First-principles data

glassy As23Sb6Te71; a learned potential; density (d) 5.693 g/cm^3; total atom concentration 29.778 atoms/nm³; average coordination 2.667
ScZrTe3 (scandium zirconium telluride) (R3m); DFT-r2SCAN; crystal density 5.64 g/cm^3; energy relative to competing phases 80 meV per atom; cohesive energy Ec 4.49 eV/atom; DOS at EF 0.51 per eV per atom
Rb6PdGe2 (rubidium palladium germanide) (R-3m); DFT-PBEsol; crystal density 3.57 g/cm^3; DOS at EF 0.33 per eV per atom
glassy 41.8Al2O3·36.9SiO2·21.3ZrO2; r2SCAN+rVV10 (remark: a learned potential made the glass); volumetric mass density 3.35 g/cm^3
Ni3GaVSe8 (R3m); DFT-PBEsol; crystal density 6.328 g/cm^3; avg. NN distance rNN 2.361 Å; lattice parameter along the a axis 7.138 Å; lattice parameter c 16.56 Å; mean distance d_avg of the 6 nearest atoms from the Ni site 2.428 Å
TaHS2 (R3m); r2SCAN+rVV10; crystal density 6.74 g/cm^3; energy relative to competing phases -105 meV per atom; cohesive energy Ec 5.22 eV/atom
Ce3PdIn11 (P4/mmm); DFT-r2SCAN; crystal density 7.88 g/cm^3
CdSb2 (cadmium antimonide) (I4_1/amd); r2SCAN+rVV10; crystal density 5.70 g/cm^3; energy relative to competing phases 90 meV per atom; cohesive energy Ec 2.25 eV/atom; DOS at EF 0.34 per eV per atom
Cu2Ge2O5 (Pnma); DFT-r2SCAN; crystal density 4.03 g/cm^3; cohesive energy Ec 4.55 eV/atom
Hf6GaN (hafnium gallium nitride) (R-3); DFT-r2SCAN; crystal density 12.71 g/cm^3; avg. NN distance rNN 2.318 Å; lattice parameter along the a axis 8.351 Å; lattice parameter c 7.492 Å; mean distance between the Hf site and its first-shell neighbors 2.217 Å
Ba2Sc2Bi2S (barium scandium bismuth sulfide) (I4/mmm); r2SCAN+rVV10; crystal density 6.18 g/cm^3
amorphous La37Ti32Zr31 oxide; r2SCAN+rVV10 (remark: a learned potential made the glass); mass per unit volume 5.299 g/cm^3; Young's modulus (Y) 98.107 GPa; cation coordination number (mean) 6.349; mean bond distance 2.225 Å; ΔE_form -3.625 eV/atom